First-principles data

## TaS2 (tantalum disulphide) (R-3m, rhombohedral)
optB86b-vdW results
unit cell volume (hexagonal axes, 9 atoms): 177.4 Å³

## Th3Al4 (Immm, orthorhombic)
r2SCAN results
unit cell volume: 358.7 Å³
number of atoms in the cell: 14

## SrCa7Ta12O38 (R3)
r²SCANh results
unit cell volume (hexagonal axes): 2398 Å³
number of formula units Z: 3

## MoIrSi (Imma, orthorhombic)
MACE-MPA-0 (machine-learned potential) results
unit cell volume: 167.7 Å³
number of formula units Z: 4

## CdPb4S3Se2 (I4/mmm, tetragonal)
PET-OMAD-S (machine-learned potential) results
unit cell volume (20 atoms): 516.8 Å³

## MgHfZnCd (Cm, monoclinic)
r2SCAN results
unit cell volume: 608.7 Å³
number of atoms in the cell: 32

## ZrCu3S4 (I-42m, tetragonal)
PET-MAD-S 1.6 (machine-learned potential) results
unit cell volume (16 atoms): 305.4 Å³

## Heusler Co2NbAl (Fm-3m, cubic)
r2SCAN results
unit cell volume (Z = 4): 208.8 Å³
volume per atom: 13.05 Å³

## Sr4Ni2V2O11 (R-3m)
r²SCAN+U results
unit cell volume (hexagonal axes): 755.2 Å³
number of atoms in the cell: 57

## CdZnTeSe (R3m, rhombohedral)
PET-OMAD-S+D3(BJ) (machine-learned potential) results
unit cell volume (hexagonal axes): 324.8 Å³
number of formula units Z: 3
volume per atom: 27.07 Å³

## ZrCr3N4 (Cmmm, orthorhombic)
PET-OMat-S (machine-learned potential) results
unit cell volume (Z = 2): 157.0 Å³

## Pd2InSb (Pmma)
MACE-MPA-0 (machine-learned potential) results
unit cell volume (8 atoms): 167.3 Å³
volume per atom: 20.92 Å³